First-principles data

According to r2SCAN, Ga2In2Au (P4/mbm, No. 127) has a calculated band gap including spin-orbit coupling of 0.00 eV.
According to r2SCAN, PtKS2O9 (P-1, No. 2) has a net spin magnetic moment including spin–orbit interaction of 0.26 μB per formula unit.
According to r2SCAN, Ca3As2F (C2/c, No. 15) has an average Ca Bader charge of 1.46 e, an average As Bader charge of -1.75 e and an average F Bader charge of -0.88 e.
At the r2SCAN level, Pd3NiCa2Sb4 (P-4m2, No. 115) shows a real dielectric function ε1(633 nm) of -4.4 and a dielectric loss factor ε″ at 633 nm wavelength of 7.8.
At the PBEsol level, the (0001) surface of Ni3Ge2 (R-3m, No. 166) (film 6.1 angstroms in thickness) shows a surface formation energy of 1.5 J/m2.
According to r2SCAN, SrVO6P (P21/c, No. 14) has a vibrational free energy at 50 K of 84 meV per atom, a vibrational free energy at 100 K of 82 meV per atom, a vibrational free energy at 200 K of 74 meV per atom, a vibrational free energy at 298 K of 59 meV per atom, a vibrational free energy at 600 K of -20 meV per atom and a vibrational free energy at 1000 K of -177 meV per atom.
At the r2SCAN+rVV10 level, C9H22ClNO6 (P-1, No. 2) shows a calculated E_gap of 6.2 eV.
According to r2SCAN, Cu2PuSi2 (I4/mmm, No. 139) has a modulus of rigidity (G) of 82.0 GPa, a tensile modulus of 200 GPa, a Poisson's ratio σ of 0.22, a calculated density of 8.96 g/cm³, a bulk modulus (K) of 120 GPa and an AU of 0.20.
According to r2SCAN, Zn2Ni2Sr (Fddd, No. 70) has a perceptual lightness L* of 80, a redness (a*) of 0.00, a b* value of 2 and a chroma (C*ab) of 2.
According to r2SCAN, Ag2MgLa3 (P4/mmm, No. 123) has a mean atoms-in-molecules (AIM) basin volume for La of 27.5 Å3, a mean atoms-in-molecules (AIM) basin volume for Mg of 28.1 Å3 and a mean atoms-in-molecules (AIM) basin volume for Ag of 31.7 Å3.
According to r2SCAN, Ru2LiNa3O6 (C2/m, No. 12) has an electron effective mass m* of 13.00 m₀.
At the r2SCAN+rVV10 level, MgPmTlBr6 (P-31c, No. 163) shows an electron mass m* in the basal (ab) plane of 1.0 m₀ and an effective electron mass in the c direction of 2.2 m₀.
According to r2SCAN, AlRuY2C (P4/mmm, No. 123) has a volume-specific absorption cross-section σ_abs/V of a small sphere in H₂O (400–700 nm) of 13 μm²/μm³ and a volume-specific absorption cross-section σ_abs/V of a small sphere in H₂O (700–1350 nm) of 6.4 μm²/μm³.
At the PBEsol level, Ni7Pt (P4/mmm) shows a calculated density of 11.40 g/cm³, a mean NN distance of 2.460 angstrom, a lattice parameter a of 3.539 angstrom, a unit-cell edge length c of 7.045 angstrom and a mean first-shell distance ⟨R⟩ for the Ni site of 2.587 angstrom.
According to r2SCAN, W2TlNaO8 (P2/c, No. 13) has an electron occupation of the 2p subshell per oxygen atom of 4.8 and a barycentre of the filled part of the O 2p band referenced to the valence band edge Ev of -2.18 eV.
At the r2SCAN with HSE06 band edges level, the S_N defect in Hf3N4 (trihafnium tetranitride) (C2/m, No. 12) (4i site, fractional coordinates 0.15, 0, 0.34, growth regime where this defect forms most readily) (remark: further charges may be stable) shows a formation energy at the VBM for charge state +1 of -0.03 eV and a formation energy at the VBM for charge state 0 of 1.85 eV.